DFT results

With PBEsol+DMFT, we obtain for NbSnPt2S8 [P2/m] an electronic specific-heat coefficient γ of 10.14 mJ/(mol K²).